DFT results

| crystal | symmetry | theory | remark | result |
|---|---|---|---|---|
| orthorhombic Ce$_{4}$Ni$_{3}$Pt | Pmm2 | r²SCAN | - | volume of the conventional unit cell (Z = 1) 173.6 Å³; volume per atom 21.70 Å³ |
| half-Heusler LiCdAs | F-43m | GGA-PBE | - | cell volume V 253.6 Å³; number of atoms in the cell 12 |
| alpha-Hf | - | PET-OMAD-S (machine-learned potential) | - | unit cell volume (2 atoms) 43.43 Å³ |
| defect chalcopyrite CdGa$_{2}$Se$_{4}$ | - | GGA-PBE | - | unit cell volume (Z = 2) 378.0 Å³ |
| brannerite-type MgV2O6 | C2/m | r2SCAN+U | - | unit-cell volume 201.6 Å³; number of atoms in the cell 18 |
| Mn3NiH | P-4m2 | r²SCAN | - | unit cell volume 54.30 Å³; number of formula units Z 1 |
| cubic Co$_{4}$N | Pm-3m | GGA-PBEsol | - | volume of the unit cell (Z = 1) 49.42 Å³ |
| monoclinic C8H19AlCl2N2 | P21, no. 4 | r2SCAN+D3(BJ) | doubtful: the cell isn't fully relaxed | volume of the conventional unit cell 602.6 Å³; number of formula units Z 2 |
| rhombohedral InAlSb$_{2}$ | R3m | SevenNet-0 (machine-learned potential) | - | volume of the conventional unit cell (hexagonal axes, 12 atoms) 398.7 Å³ |
| ScGa | Cmcm | HSE | - | volume of the unit cell (8 atoms) 160.9 Å³ |
| B2 PdAl | - | HSE | - | unit-cell volume (2 atoms) 28.46 Å³ |
| Ta5Sn2C4 | P-3m1 | r²SCAN | - | cell volume (Z = 1) 162.5 Å³ |